Simulation summary

When a film of TaSi₂(0001) (P6₄22) on CdSe(101̄0) (P6₃mc) is calculated with r²SCAN+rVV10 with HSE06 band edges (remark: this method failed a lab check: a barrier's change between two metals on one substrate), the n-type Schottky barrier is 0.116 eV and the p-type Schottky barrier is 1.34 eV.

We ran r²SCAN+rVV10 with HSE06 band edges on a film of LaZn(110) (Pm3̄m) on HoAuSn(110) (F4̄3m) (remark: this method failed a lab check: a barrier's change between two metals on one substrate; 4f levels left out) and found that its n-type Schottky barrier is 0.142 eV and its p-type Schottky barrier is -0.102 eV.

We ran r²SCAN+rVV10 with HSE06 band edges on Pm-3n W(110) on P21/c As2Se3(010) (remark: this method failed a lab check: a barrier's change between two metals on one substrate) and found that its n-type Schottky barrier is 0.93 eV and its p-type Schottky barrier is 1.03 eV.

We ran r²SCAN+rVV10 with HSE06 band edges on a film of Ti₅Te₄(110) (I4/m) on RbI(100) (Fm3̄m) (remark: this method failed a lab check: a barrier's change between two metals on one substrate) and found that its n-type Schottky barrier is 1.70 eV and its p-type Schottky barrier is 2.90 eV.